Calculated properties

[HSE06+SOC] SnSe3 (P2_1/m), conduction-band electrons: 300 K Seebeck coefficient when doped to 1e+18 carriers per cubic centimeter = 11 μV/K, 300 K Seebeck coefficient when doped to 1e+19 carriers per cubic centimeter = 11 μV/K, 300 K Seebeck coefficient when doped to 1e+21 carriers per cubic centimeter = -34 μV/K
[HSE06+SOC] magnesium sulfide (MgS) (R3m), conduction-band electrons: 300 K Seebeck coefficient when doped to 1e+20 carriers per cubic centimeter = -41 μV/K
[HSE06+SOC] Al7S10 (R32), conduction-band electrons: 300 K Seebeck coefficient when doped to 1e+18 carriers per cubic centimeter = -566 μV/K, 300 K Seebeck coefficient when doped to 1e+19 carriers per cubic centimeter = -369 μV/K, 300 K Seebeck coefficient when doped to 1e+20 carriers per cubic centimeter = -183 μV/K, 300 K Seebeck coefficient when doped to 1e+21 carriers per cubic centimeter = -30 μV/K
[HSE06+SOC] LaAs2P3 (P2_1/m), conduction-band electrons: 300 K Seebeck coefficient when doped to 1e+18 carriers per cubic centimeter = -60 μV/K, 300 K Seebeck coefficient when doped to 1e+19 carriers per cubic centimeter = -225 μV/K, 300 K Seebeck coefficient when doped to 1e+20 carriers per cubic centimeter = -90 μV/K, 300 K Seebeck coefficient when doped to 1e+21 carriers per cubic centimeter = -26 μV/K
[r2SCAN+SOC] TaCu2AgS4 (P-42m), conduction-band electrons: 300 K Seebeck coefficient when doped to 1e+18 carriers per cubic centimeter = -541 μV/K, 300 K Seebeck coefficient when doped to 1e+19 carriers per cubic centimeter = -344 μV/K, 300 K Seebeck coefficient when doped to 1e+20 carriers per cubic centimeter = -168 μV/K, 300 K Seebeck coefficient when doped to 1e+21 carriers per cubic centimeter = -86 μV/K
[r2SCAN+SOC] KBN2H6 (P21), electrons: 300 K Seebeck coefficient when doped to 1e+18 carriers per cubic centimeter = -596 μV/K, 300 K Seebeck coefficient when doped to 1e+19 carriers per cubic centimeter = -399 μV/K, 300 K Seebeck coefficient when doped to 1e+20 carriers per cubic centimeter = -209 μV/K, 300 K Seebeck coefficient when doped to 1e+21 carriers per cubic centimeter = -67 μV/K
[r2SCAN+SOC] SnAu2BaS4 (C222_1), holes (remark: The undoped crystal's own electrons and holes change the coefficient by 10 μV/K or more up to 10¹⁸ per cm³ at 900 K, and the second set's often at heavier doping and lower temperature too. Those values hang on the gap, and on giving electrons and holes the same relaxation time. r2SCAN usually makes a gap too narrow. HSE06 gives these bands a gap of 1.40 eV): 300 K Seebeck coefficient when doped to 1e+18 carriers per cubic centimeter = 417 μV/K, 300 K Seebeck coefficient when doped to 1e+19 carriers per cubic centimeter = 225 μV/K, 300 K Seebeck coefficient when doped to 1e+20 carriers per cubic centimeter = 76 μV/K, 300 K Seebeck coefficient when doped to 1e+21 carriers per cubic centimeter = 13 μV/K
[r2SCAN+SOC] SrSc2S4 (Pnma), electrons: 300 K Seebeck coefficient when doped to 1e+18 carriers per cubic centimeter = -461 μV/K, 300 K Seebeck coefficient when doped to 1e+19 carriers per cubic centimeter = -267 μV/K, 300 K Seebeck coefficient when doped to 1e+20 carriers per cubic centimeter = -102 μV/K, 300 K Seebeck coefficient when doped to 1e+21 carriers per cubic centimeter = -34 μV/K
[r2SCAN+SOC] ordered Cd0.125Zn0.875Se (F-43m), conduction-band electrons: 300 K Seebeck coefficient when doped to 1e+18 carriers per cubic centimeter = -229 μV/K, 300 K Seebeck coefficient when doped to 1e+19 carriers per cubic centimeter = -80 μV/K, 300 K Seebeck coefficient when doped to 1e+20 carriers per cubic centimeter = -22 μV/K
[r2SCAN+SOC] B1 titanium carbide, holes (remark: The undoped crystal's own electrons and holes change the coefficient by 10 μV/K or more up to 10²¹ per cm³ at 300 K, up to 10²¹ at 600 K and up to 10²¹ at 900 K, and the second set's often at heavier doping and lower temperature too. Those values, of which some even have their sign reversed, hang on the overlap, and on giving electrons and holes the same relaxation time. r2SCAN can close a real gap. HSE06 gives these bands no gap): 300 K Seebeck coefficient when doped to 1e+18 carriers per cubic centimeter = -5 μV/K, 300 K Seebeck coefficient when doped to 1e+19 carriers per cubic centimeter = -5 μV/K, 300 K Seebeck coefficient when doped to 1e+20 carriers per cubic centimeter = -5 μV/K, 300 K Seebeck coefficient when doped to 1e+21 carriers per cubic centimeter = -5 μV/K
[HSE06+SOC] Ag2ScInO4 (P-3m1), holes: 300 K Seebeck coefficient when doped to 1e+18 carriers per cubic centimeter = 709 μV/K, 300 K Seebeck coefficient when doped to 1e+19 carriers per cubic centimeter = 511 μV/K, 300 K Seebeck coefficient when doped to 1e+20 carriers per cubic centimeter = 314 μV/K, 300 K Seebeck coefficient when doped to 1e+21 carriers per cubic centimeter = 132 μV/K
[HSE06+SOC] orthorhombic dicalcium silicide, conduction-band electrons: 300 K Seebeck coefficient when doped to 1e+18 carriers per cubic centimeter = -366 μV/K, 300 K Seebeck coefficient when doped to 1e+19 carriers per cubic centimeter = -181 μV/K, 300 K Seebeck coefficient when doped to 1e+20 carriers per cubic centimeter = -88 μV/K, 300 K Seebeck coefficient when doped to 1e+21 carriers per cubic centimeter = -33 μV/K
[r2SCAN+SOC] Li3YBi2 (P-3m1), electrons (remark: The undoped crystal's own electrons and holes change the coefficient by 10 μV/K or more up to 10²¹ per cm³ at 300 K, up to 10²¹ at 600 K and up to 10²¹ at 900 K, and the second set's often at heavier doping and lower temperature too. Those values hang on the overlap, and on giving electrons and holes the same relaxation time. r2SCAN can close a real gap. HSE06 gives these bands no gap): 300 K Seebeck coefficient when doped to 1e+18 carriers per cubic centimeter = -18 μV/K, 300 K Seebeck coefficient when doped to 1e+19 carriers per cubic centimeter = -19 μV/K, 300 K Seebeck coefficient when doped to 1e+20 carriers per cubic centimeter = -25 μV/K, 300 K Seebeck coefficient when doped to 1e+21 carriers per cubic centimeter = -41 μV/K
[HSE06+SOC] titanium niobium oxide (TiNb2O7) (Cm), conduction-band electrons: 300 K Seebeck coefficient when doped to 1e+18 carriers per cubic centimeter = -543 μV/K, 300 K Seebeck coefficient when doped to 1e+19 carriers per cubic centimeter = -346 μV/K, 300 K Seebeck coefficient when doped to 1e+20 carriers per cubic centimeter = -162 μV/K, 300 K Seebeck coefficient when doped to 1e+21 carriers per cubic centimeter = -10 μV/K
[HSE06+SOC] RhNiAs (P4/nmm), conduction-band electrons: 300 K Seebeck coefficient when doped to 1e+18 carriers per cubic centimeter = -5 μV/K, 300 K Seebeck coefficient when doped to 1e+19 carriers per cubic centimeter = -5 μV/K, 300 K Seebeck coefficient when doped to 1e+20 carriers per cubic centimeter = -5 μV/K, 300 K Seebeck coefficient when doped to 1e+21 carriers per cubic centimeter = -4 μV/K
[HSE06+SOC] Ag3WO3F3 (R3), electrons: 300 K Seebeck coefficient when doped to 1e+18 carriers per cubic centimeter = -447 μV/K, 300 K Seebeck coefficient when doped to 1e+19 carriers per cubic centimeter = -254 μV/K, 300 K Seebeck coefficient when doped to 1e+20 carriers per cubic centimeter = -93 μV/K, 300 K Seebeck coefficient when doped to 1e+21 carriers per cubic centimeter = -25 μV/K
[r2SCAN+SOC] LaAsP4 (P21/m), electrons (remark: The undoped crystal's own electrons and holes change the coefficient by 10 μV/K or more up to 10¹⁹ per cm³ at 600 K and up to 10²⁰ at 900 K, and the second set's often at heavier doping and lower temperature too. Those values hang on the gap, and on giving electrons and holes the same relaxation time. r2SCAN usually makes a gap too narrow. HSE06 gives these bands a gap of 0.63 eV): 300 K Seebeck coefficient when doped to 1e+18 carriers per cubic centimeter = -402 μV/K, 300 K Seebeck coefficient when doped to 1e+19 carriers per cubic centimeter = -219 μV/K, 300 K Seebeck coefficient when doped to 1e+20 carriers per cubic centimeter = -70 μV/K
[HSE06+SOC] Al5Sb3Te3 (Pmm2), holes: 300 K Seebeck coefficient when doped to 1e+18 carriers per cubic centimeter = 496 μV/K, 300 K Seebeck coefficient when doped to 1e+19 carriers per cubic centimeter = 300 μV/K, 300 K Seebeck coefficient when doped to 1e+20 carriers per cubic centimeter = 116 μV/K
[HSE06+SOC] CuBS2 (P2_1), conduction-band electrons: 300 K Seebeck coefficient when doped to 1e+18 carriers per cubic centimeter = -599 μV/K, 300 K Seebeck coefficient when doped to 1e+19 carriers per cubic centimeter = -402 μV/K, 300 K Seebeck coefficient when doped to 1e+20 carriers per cubic centimeter = -211 μV/K, 300 K Seebeck coefficient when doped to 1e+21 carriers per cubic centimeter = -65 μV/K
[r2SCAN+SOC] ordered GeSe0.5S0.5 (R3m), holes (remark: The undoped crystal's own electrons and holes change the coefficient by 10 μV/K or more up to 10¹⁹ per cm³ at 600 K and up to 10²⁰ at 900 K, and the second set's often at heavier doping and lower temperature too. Those values, of which some even have their sign reversed, hang on the gap, and on giving electrons and holes the same relaxation time. r2SCAN usually makes a gap too narrow. HSE06 gives these bands a gap of 0.64 eV): 300 K Seebeck coefficient when doped to 1e+18 carriers per cubic centimeter = 462 μV/K, 300 K Seebeck coefficient when doped to 1e+19 carriers per cubic centimeter = 268 μV/K, 300 K Seebeck coefficient when doped to 1e+20 carriers per cubic centimeter = 98 μV/K, 300 K Seebeck coefficient when doped to 1e+21 carriers per cubic centimeter = 20 μV/K
[r2SCAN+SOC] Ag2SnTeS2 (Cmc21), holes (remark: The undoped crystal's own electrons and holes change the coefficient by 10 μV/K or more up to 10¹⁸ per cm³ at 600 K and up to 10¹⁹ at 900 K, and the second set's often at heavier doping and lower temperature too. Those values, of which some even have their sign reversed, hang on the gap, and on giving electrons and holes the same relaxation time. r2SCAN usually makes a gap too narrow. HSE06 gives these bands a gap of 1.06 eV): 300 K Seebeck coefficient when doped to 1e+18 carriers per cubic centimeter = 540 μV/K, 300 K Seebeck coefficient when doped to 1e+19 carriers per cubic centimeter = 346 μV/K, 300 K Seebeck coefficient when doped to 1e+20 carriers per cubic centimeter = 170 μV/K, 300 K Seebeck coefficient when doped to 1e+21 carriers per cubic centimeter = 63 μV/K
[r2SCAN+SOC] orthorhombic lead zirconate, holes: 300 K Seebeck coefficient when doped to 1e+18 carriers per cubic centimeter = 559 μV/K, 300 K Seebeck coefficient when doped to 1e+19 carriers per cubic centimeter = 363 μV/K, 300 K Seebeck coefficient when doped to 1e+20 carriers per cubic centimeter = 182 μV/K, 300 K Seebeck coefficient when doped to 1e+21 carriers per cubic centimeter = 46 μV/K
[r2SCAN+SOC] ordered Hg0.75Cd0.25Te (Pmn2_1), conduction-band electrons (remark: The undoped crystal's own electrons and holes change the coefficient by 10 μV/K or more up to 10¹⁸ per cm³ at 300 K, up to 10¹⁸ at 600 K and up to 10¹⁹ at 900 K, and the second set's often at heavier doping and lower temperature too. Those values hang on the gap, and on giving electrons and holes the same relaxation time. r2SCAN can close a real gap): 300 K Seebeck coefficient when doped to 1e+18 carriers per cubic centimeter = -89 μV/K, 300 K Seebeck coefficient when doped to 1e+19 carriers per cubic centimeter = -43 μV/K
[r2SCAN+SOC] KAs4O6N3 (P6/mmm), conduction-band electrons: 300 K Seebeck coefficient when doped to 1e+18 carriers per cubic centimeter = -401 μV/K, 300 K Seebeck coefficient when doped to 1e+19 carriers per cubic centimeter = -211 μV/K, 300 K Seebeck coefficient when doped to 1e+20 carriers per cubic centimeter = -64 μV/K, 300 K Seebeck coefficient when doped to 1e+21 carriers per cubic centimeter = -54 μV/K
[HSE06+SOC] Al2CaGe2 (P-3m1), conduction-band electrons: 300 K Seebeck coefficient when doped to 1e+18 carriers per cubic centimeter = -65 μV/K, 300 K Seebeck coefficient when doped to 1e+19 carriers per cubic centimeter = -71 μV/K, 300 K Seebeck coefficient when doped to 1e+20 carriers per cubic centimeter = -82 μV/K, 300 K Seebeck coefficient when doped to 1e+21 carriers per cubic centimeter = -28 μV/K
[r2SCAN+SOC] KInBr3 (P-3), electrons: 300 K Seebeck coefficient when doped to 1e+18 carriers per cubic centimeter = -484 μV/K, 300 K Seebeck coefficient when doped to 1e+19 carriers per cubic centimeter = -289 μV/K, 300 K Seebeck coefficient when doped to 1e+20 carriers per cubic centimeter = -120 μV/K
[HSE06+SOC] Mg2BaSb2 (P-3m1), conduction-band electrons: 300 K Seebeck coefficient when doped to 1e+18 carriers per cubic centimeter = -515 μV/K, 300 K Seebeck coefficient when doped to 1e+19 carriers per cubic centimeter = -318 μV/K, 300 K Seebeck coefficient when doped to 1e+20 carriers per cubic centimeter = -140 μV/K, 300 K Seebeck coefficient when doped to 1e+21 carriers per cubic centimeter = -36 μV/K
[r2SCAN+SOC] Au2PtMgO4 (P2/m), holes (remark: The undoped crystal's own electrons and holes change the coefficient by 10 μV/K or more up to 10¹⁹ per cm³ at 300 K, up to 10¹⁹ at 600 K and up to 10²⁰ at 900 K, and the second set's often at heavier doping and lower temperature too. Those values hang on the gap, and on giving electrons and holes the same relaxation time. r2SCAN usually makes a gap too narrow. HSE06 gives these bands a gap of 0.75 eV): 300 K Seebeck coefficient when doped to 1e+18 carriers per cubic centimeter = 118 μV/K, 300 K Seebeck coefficient when doped to 1e+19 carriers per cubic centimeter = 202 μV/K, 300 K Seebeck coefficient when doped to 1e+20 carriers per cubic centimeter = 77 μV/K, 300 K Seebeck coefficient when doped to 1e+21 carriers per cubic centimeter = 24 μV/K
[r2SCAN+SOC] RhNb3P6O24 (R3), holes (remark: The undoped crystal's own electrons and holes change the coefficient by 10 μV/K or more up to 10¹⁸ per cm³ at 900 K, and the second set's often at heavier doping and lower temperature too. Those values hang on the gap, and on giving electrons and holes the same relaxation time. r2SCAN usually makes a gap too narrow. HSE06 gives these bands a gap of 3.23 eV; The holes are so heavy that they may hop rather than move in bands, which the calculation assumes): 300 K Seebeck coefficient when doped to 1e+18 carriers per cubic centimeter = 722 μV/K, 300 K Seebeck coefficient when doped to 1e+19 carriers per cubic centimeter = 524 μV/K, 300 K Seebeck coefficient when doped to 1e+20 carriers per cubic centimeter = 324 μV/K, 300 K Seebeck coefficient when doped to 1e+21 carriers per cubic centimeter = 105 μV/K
[HSE06+SOC] Ag2Ba2AsP (P-6m2), holes: 300 K Seebeck coefficient when doped to 1e+18 carriers per cubic centimeter = 322 μV/K, 300 K Seebeck coefficient when doped to 1e+19 carriers per cubic centimeter = 161 μV/K, 300 K Seebeck coefficient when doped to 1e+20 carriers per cubic centimeter = 64 μV/K
[HSE06+SOC] ordered Hg0.5Cd0.5Te (Cm), conduction-band electrons: 300 K Seebeck coefficient when doped to 1e+18 carriers per cubic centimeter = -131 μV/K, 300 K Seebeck coefficient when doped to 1e+19 carriers per cubic centimeter = -42 μV/K
[HSE06+SOC] chalcopyrite MgGeSb2, holes: 300 K Seebeck coefficient when doped to 1e+18 carriers per cubic centimeter = 326 μV/K, 300 K Seebeck coefficient when doped to 1e+19 carriers per cubic centimeter = 169 μV/K, 300 K Seebeck coefficient when doped to 1e+20 carriers per cubic centimeter = 82 μV/K, 300 K Seebeck coefficient when doped to 1e+21 carriers per cubic centimeter = 24 μV/K